Simulation summary

| crystal | space group | functional | remark | result |
|---|---|---|---|---|
| Ag3Cd | Pnnm | MACE-MPA-0 (machine-learned potential) | - | unit cell volume (Z = 2) 149.8 Å³; volume per atom 18.72 Å³ |
| CoFe2Ni | P4/mmm | MACE-MPA-0 (machine-learned potential) | - | unit-cell volume 46.88 Å³; number of formula units Z 1; volume per atom 11.72 Å³ |
| B1 CeN | - | r²SCAN | - | conventional cell volume 131.1 Å³; number of formula units Z 4; volume per atom 16.39 Å³ |
| FeGaMnV | P4_222 | r²SCAN | doubtful: the cell isn't fully relaxed | conventional cell volume (Z = 4) 204.9 Å³ |
| Au2SrZn2 | I4/mmm | TPSS | - | conventional cell volume (Z = 2) 212.1 Å³; volume per atom 21.21 Å³ |
| orthorhombic GaO3Pr | - | HSE06 | - | conventional cell volume (20 atoms) 233.6 Å³ |
| Al2Cs2SSe3 | Pm | MACE-MPA-0 (machine-learned potential) | - | cell volume V 302.6 Å³; number of formula units Z 1 |
| Cu2ZnZr | Fm-3m | PET-OMAD-S (machine-learned potential) | - | unit cell volume (16 atoms) 229.5 Å³ |
| ordered BaZr0.5Ti0.5O3 | P4mm | r²SCAN | - | conventional cell volume (10 atoms) 139.6 Å³; volume per atom 13.96 Å³ |
| Cd5STe4 | Cm | PBE | doubtful: it relaxed to a cell whose proportions differ from the given one's by over 8% | unit cell volume (20 atoms) 675.2 Å³ |
| AlO2PSe2 | P1 | AM05 | - | cell volume 129.7 Å³; number of formula units Z 1 |
| Hf3ZrC | Pm-3m | PET-OMAD-S (machine-learned potential) | - | volume of the conventional unit cell 92.54 Å³; number of atoms in the cell 5 |
| Co3Sr | R-3m | HSE12s | doubtful | volume of the unit cell (hexagonal axes) 275.3 Å³; number of formula units Z 3 |
| Ge3Se2Te | P3m1 | optB88-vdW | - | unit cell volume 158.4 Å³; number of atoms in the cell 6 |
| Ge6SiSn | I-4 | r²SCAN+D3(BJ) | - | volume of the unit cell 376.3 Å³; number of formula units Z 2 |
| TiO2 | P3221 | PET-OMAD-S (machine-learned potential) | - | volume of the conventional unit cell (Z = 3) 176.4 Å³ |